| Compound | Symmetry | System | Method | Result |
|---|---|---|---|---|
| MgNaAs | P4/nmm, no. 129 | electrons as charge carriers | r²SCAN with spin–orbit coupling | thermopower S with 1e+18 carriers/cm³ at 900 K -440 μV K⁻¹; thermopower S with 1e+19 carriers/cm³ at 900 K -254 μV K⁻¹; thermopower S with 1e+20 carriers/cm³ at 900 K -145 μV K⁻¹ |
| CuTl2F4 | I4/mmm, no. 139 | - | r²SCAN+U | energy above the convex hull 7 meV atom⁻¹; ρ 7.69 g/cm^3; heat of formation with spin-orbit effects included -1.872 eV/atom |
| Y4CoGa3 | Pmm2 | - | DFT (r2SCAN) | highest magnetic moment on any atom 1.60 Bohr magnetons; magnetization 0.06 T; magnitude of the spin polarization at the Fermi level 10 %; energy of the lowest non-ferromagnetic order relative to the ferromagnetic state 5 meV per magnetic atom |
| Zn2CsAs2 | I4/mmm, no. 139 | - | phonons alone in r²SCAN, at 300 K | r2SCAN electron mean free path at room temperature 8.3 nm |